When Ni₄GeSi [#12] is calculated with PBE, the conventional cell volume is 275.9 Å³ and the number of formula units Z is 4. We ran PBEsol on cubic Nb₃Sn and found that its conventional cell volume (8 atoms) is 145.2 Å³ and its volume per atom is 18.14 Å³. When Fe₃Ir₆GeSi₂ [#164] is calculated with MACE-MPA-0 (machine-learned potential), the conventional cell volume (12 atoms) is 165.9 Å³. When Cs₃ReO₄ [#121] is calculated with PBEsol, the conventional cell volume is 373.9 Å³ and the number of formula units Z is 2. When Zn₂GeSiP₄ [#82] is calculated with PBEsol+U, the conventional cell volume is 305.6 Å³, the number of formula units Z is 2 and the volume per atom is 19.10 Å³. We ran r²SCAN+U on MnCrCl6 [C2] and found that its conventional cell volume is 387.4 Å³ and its number of formula units Z is 2. We ran MACE-MPA-0 (machine-learned potential) on ordered NiS₀.₅Se₀.₅ [#187] and found that its conventional cell volume is 57.99 Å³ and its number of atoms in the cell is 4. When La₄Ga₃ [#166] is calculated with r²SCAN, the conventional cell volume (hexagonal axes) is 621.2 Å³ and the number of formula units Z is 3. We ran SevenNet-0 (machine-learned potential) on Cu₂MnSiSe₄ [#121] and found that its conventional cell volume (16 atoms) is 353.4 Å³. We ran Stillinger-Weber (force field) on Hg₂SSe [#160] and found that its conventional cell volume (hexagonal axes) is 318.8 Å³, its number of formula units Z is 3 and its volume per atom is 26.56 Å³. We ran PBE on hcp Co [P63/mmc] and found that its conventional cell volume is 21.72 Å³ and its number of atoms in the cell is 2. When TiZrO₄ [#115] is calculated with PBE, the conventional cell volume is 65.19 Å³ and the number of formula units Z is 1. We ran r²SCAN on Mg₆GaAl₂ [#15] and found that its conventional cell volume (Z = 4) is 739.1 Å³. When ZrTiNbSb [I4/mmm] is calculated with r²SCAN, the conventional cell volume (Z = 4) is 314.7 Å³. We ran r²SCAN+rVV10 on K₃Pm₃ZrS₈ [#166] and found that its conventional cell volume (hexagonal axes, 45 atoms) is 1252 Å³. When NbIrPb [#216] is calculated with MS2, the conventional cell volume (Z = 4) is 244.8 Å³ and the volume per atom is 20.40 Å³. When Hf₂Cu₂AlSiAs₂ [#115] is calculated with HISS, the conventional cell volume (Z = 1) is 128.7 Å³. We ran HSE06 on CuInSnSe₄ [#82] and found that its conventional cell volume is 383.0 Å³, its number of formula units Z is 2 and its volume per atom is 27.36 Å³. When AgSc₂AsSe₂ [#119] is calculated with PBEsol, the conventional cell volume (12 atoms) is 322.7 Å³. When MnFe₂PdCo₂ [#99] is calculated with HSEsol, the conventional cell volume (6 atoms) is 75.78 Å³ and the volume per atom is 12.63 Å³. When TaNb₂Mo₅ [#139] is calculated with r²SCAN+SOC, the conventional cell volume (16 atoms) is 262.5 Å³. When Ba₂Sr₂Mn₂O₇ [#14] is calculated with PBE+U, the conventional cell volume is 411.1 Å³ and the number of atoms in the cell is 26. We ran PET-OMAD-S (machine-learned potential) on ZnHg₆Te₇ [#160] and found that its conventional cell volume (hexagonal axes, Z = 3) is 1414 Å³. We ran PET-OMat-S (machine-learned potential) on TiMoRu₂ [#123] and found that its conventional cell volume is 58.89 Å³, its number of formula units Z is 1 and its volume per atom is 14.72 Å³. We ran r²SCAN+rVV10 on K₅BaNbAs₄ [#9] and found that its conventional cell volume is 1495 Å³, its number of formula units Z is 4 and its volume per atom is 33.98 Å³. When cubic La₂O₃ is calculated with r²SCAN+D3(BJ), the conventional cell volume (80 atoms) is 1461 Å³. We ran r²SCAN on Hf₂Ti₃Bi₂ [#12] and found that its conventional cell volume (14 atoms) is 299.2 Å³ and its volume per atom is 21.37 Å³. When Mg₃Pb₃Se₅Te [#156] is calculated with TM, the conventional cell volume (12 atoms) is 385.8 Å³. We ran PBE on CdGe₄Se₂Te₃ [#107] and found that its conventional cell volume is 535.3 Å³ and its number of formula units Z is 2. We ran HSE06 on W₃Mn [#65] (remark: doubtful) and found that its conventional cell volume (8 atoms) is 125.4 Å³ and its volume per atom is 15.68 Å³. We ran r²SCAN+D3(BJ)-ATM on K₃InNb₂O₈ [#164] and found that its conventional cell volume (14 atoms) is 229.3 Å³. We ran PET-MAD-S 1.6 (machine-learned potential) on Pb₃C₂Ge [#8] and found that its conventional cell volume (Z = 2) is 271.6 Å³.